Computed values

Task: estimate the MACE-MPA-0 (machine-learned potential) result for Ta4AlTe4Se4 (space group F-43m).
Answer: unit cell volume 1339 Å³ and number of formula units Z 4

Q: What does PBEsol give for δ′-NbN?
A: The unit cell volume is 41.75 Å³ and the number of formula units Z is 2.

Task: estimate the r2SCAN result for RbCl2F (space group P4/mmm).
Answer: unit cell volume (4 atoms) 107.8 Å³

Task: estimate the PBEsol result for A15 V3Pd.
Answer: unit cell volume (8 atoms) 107.2 Å³

Q: What does HSE12s give for SrCo2O3 (space group Cmmm) (remark: doubtful: the cell isn't fully relaxed)?
A: The unit cell volume is 155.9 Å³, the number of formula units Z is 2 and the volume per atom is 12.99 Å³.

Q: What does PBEsol give for TiNi4Si5 (space group P4/mmm)?
A: The unit cell volume is 115.9 Å³ and the number of formula units Z is 1.

Task: estimate the r2SCAN result for Li2AgSb (space group Fm-3m).
Answer: unit cell volume (16 atoms) 283.2 Å³ and volume per atom 17.70 Å³

Task: estimate the PET-OMat-S (machine-learned potential) result for SrCu2Si2 (space group I4/mmm).
Answer: unit cell volume (10 atoms) 174.4 Å³

Q: What does r2SCAN give for Sc6Fe2Co (space group Immm)?
A: The unit cell volume is 697.0 Å³ and the number of atoms in the cell is 36.

Task: estimate the r2SCAN result for NaTaO3 (space group R3c).
Answer: unit cell volume (hexagonal axes, Z = 6) 355.3 Å³

Q: What does r2SCAN give for ordered Hf0.5Ti0.5NiSi (space group R3m)?
A: The unit cell volume (hexagonal axes) is 270.0 Å³ and the number of atoms in the cell is 18.

Task: estimate the r2SCAN+D3(BJ) result for C14H20CuF12N2O2 (space group P2/c).
Answer: unit cell volume (Z = 2) 972.6 Å³ and volume per atom 9.535 Å³

Q: What does PBEsol give for ordered CsPbCl2.5Br0.5 (space group Cmmm)?
A: The unit cell volume is 724.9 Å³ and the number of atoms in the cell is 20.

Task: estimate the PBEsol result for Nb6Mo5Ru (space group Immm).
Answer: unit cell volume (24 atoms) 387.6 Å³

Task: estimate the r2SCAN result for Ga4BSb5 (space group R3m).
Answer: unit cell volume (hexagonal axes, 30 atoms) 800.1 Å³

Task: estimate the LDA result for Hf3Ti3NiAl2 (space group Amm2).
Answer: unit cell volume (18 atoms) 304.2 Å³

Task: estimate the PBEsol result for ordered Ba0.5Ca0.5AgAs0.5P0.5 (space group C2/m).
Answer: unit cell volume (24 atoms) 556.1 Å³

Q: What does PET-OMat-S (machine-learned potential) give for VFeSb (space group F-43m)?
A: The unit cell volume is 193.9 Å³ and the number of formula units Z is 4.

Q: What does PET-OMAD-S (machine-learned potential) give for AuSbO4 (space group C2/c)?
A: The unit cell volume is 397.4 Å³ and the number of formula units Z is 4.

Q: What does SCAN give for Ti2PdSb3 (space group P-4m2)?
A: The unit cell volume is 119.5 Å³ and the number of atoms in the cell is 6.

Q: What does r2SCAN+rVV10 give for LaNi2Si2 (space group I4/mmm)?
A: The unit cell volume is 160.6 Å³, the number of atoms in the cell is 10 and the volume per atom is 16.06 Å³.

Task: estimate the HSE06 result for Y2CoRu3P4 (space group C222).
Answer: unit cell volume 296.8 Å³ and number of atoms in the cell 20

Task: estimate the PW91 result for Zr4CdAlC2 (space group P-6m2).
Answer: unit cell volume (Z = 1) 142.7 Å³ and volume per atom 17.84 Å³

Task: estimate the r2SCAN result for KVCl3 (space group P6_3/mmc) (remark: not the ground state).
Answer: unit cell volume 255.2 Å³, number of atoms in the cell 10 and volume per atom 25.52 Å³

Task: estimate the PBEsol result for LuBiK2F8 (space group P4/mmm).
Answer: unit cell volume 368.9 Å³ and number of formula units Z 2

Q: What does r2SCAN give for Pt6Al2B (space group Fm-3m)?
A: The unit cell volume (36 atoms) is 518.1 Å³ and the volume per atom is 14.39 Å³.

Q: What does r2SCAN give for HoClF2 (space group P42/mnm)?
A: The unit cell volume is 337.6 Å³ and the number of formula units Z is 4.

Q: What does r2SCAN give for Cd2ZnO3 (space group Imm2)?
A: The unit cell volume (Z = 2) is 175.4 Å³.

Q: What does PBEsol+D3(BJ) give for BeMg3Hg3S7 (space group R3m)?
A: The unit cell volume (hexagonal axes) is 930.6 Å³ and the number of formula units Z is 3.

Q: What does r2SCAN+rVV10 give for CsCuCl2 (space group Cmcm)?
A: The unit cell volume (16 atoms) is 438.2 Å³.

Q: What does PBEsol give for Y3GaO6 (space group R3)?
A: The unit cell volume (hexagonal axes, 30 atoms) is 388.3 Å³.

Task: estimate the r2SCAN+rVV10 result for RbZnInCl6 (space group P-31c).
Answer: unit cell volume 520.9 Å³ and number of atoms in the cell 18